First-principles data

Formula  Space group  Theory  Result
HfIrSb  P4_2/mmc, #131  DFT (r2SCAN)  conventional cell volume (6 atoms) 128.2 Å³
F6NbSr  Fm-3m, #225  DFT (r2SCAN)  conventional cell volume (32 atoms) 678.5 Å³
HoCo2Ga3  Cmcm  DFT (r2SCAN)  conventional cell volume (Z = 4) 370.1 Å³
S5SeSn3  R3, #146  optPBE-vdW  conventional cell volume (hexagonal axes) 671.1 Å³; number of formula units Z 3; volume per atom 24.86 Å³
AtFr3O4  Imm2, #44  r2SCAN+rVV10  conventional cell volume (16 atoms) 426.2 Å³
CInTaW  P-6m2, #187  DFT (PBEsol)  conventional cell volume (8 atoms) 119.0 Å³
AuGeN  P63cm  DFT (r2SCAN)  conventional cell volume 301.9 Å³; number of formula units Z 6
OsTe4Tm5  I4/m, #87  r2SCAN+rVV10  conventional cell volume (20 atoms) 555.8 Å³; volume per atom 27.79 Å³
NbSn2S2Se4  P3m1  BEEF-vdW  conventional cell volume 228.8 Å³; number of atoms in the cell 9